DFT results

Within SevenNet-0 (machine-learned potential), AlCu in P6/mmm is found to have a lowest zone-centre optic mode frequency (negative when imaginary) of -94.37 cm⁻¹.

NaLi2BO3 in P21/c was studied in r2SCAN meta-GGA, where its non-SOC r2SCAN band gap equals 4.76 eV.

Within r2SCAN meta-GGA, ZrCoGe in P4/nmm, No. 129 is found to have a product of resistivity and electron mean free path along the least favourable axis of 44.2 ×10⁻¹⁶ Ω m² and a transport spin polarisation of 31 %.

LaHI2 in R3m, No. 160 was studied in DFT-LDA, where its theoretical lowest direct bandgap equals 2.890 eV.

Y2ScAu in Imm2 was studied in r2SCAN meta-GGA, where its real relative permittivity (n² − k²) at 633 nm equals -1.8 and its dielectric loss factor ε″ at 633 nm wavelength equals 12.

Within r²SCAN+rVV10, the 121Sb Mössbauer spectrum of Rb3Sb2Br9 in P21/c is found to have a mean IS (vs. InSb) of -8.76 mm/s.

alpha-UB2C was studied in HSE06 hybrid DFT, where its theoretical electronic band gap equals 0.00 eV. In the lab, UB2C (β, rhombohedral, R-3m) shows a band gap of 0 eV (a metal, no gap).

Ge on Ca's site in titanite-type CaGe2O5 in C2/c (in the growth that favours it most) was studied in r²SCAN with HSE06 band edges (remark: further charges may be stable), where its E_f(q = +2, E_F = E_VBM) equals -2.35 eV, its E_f(q = +1, E_F = E_VBM) equals -0.42 eV and its E_f(q = 0, E_F = E_VBM) equals 1.18 eV.